r²SCAN run on ScNiGa in P-62m, #189 finished: cell volume = 138.8 Å³, number of formula units Z = 3
r²SCAN run on AlGaN2 in Cm finished: cell volume V = 174.6 Å³, number of formula units Z = 4
MACE-MPA-0 (machine-learned potential) run on AlB2-type ZrB2 in P6/mmm, #191 finished: unit-cell volume = 31.32 Å³, number of atoms in the cell = 3
MS0 run on LuInV2O8 in I-4m2, #119 finished: unit cell volume = 303.5 Å³, number of formula units Z = 2
r²SCAN run on ScInSe2 in R3m, #160 finished: unit cell volume (hexagonal axes, 12 atoms) = 307.6 Å³
r²SCAN run on CaBeSi in I4_1md, #109 finished: unit-cell volume (Z = 4) = 225.0 Å³
PBE run on Ti2NbGe6 in C222 finished: volume of the unit cell = 291.7 Å³, number of atoms in the cell = 18
r²SCAN run on Sm3CuO in Cmcm, #63 finished: unit cell volume (20 atoms) = 432.8 Å³, volume per atom = 21.64 Å³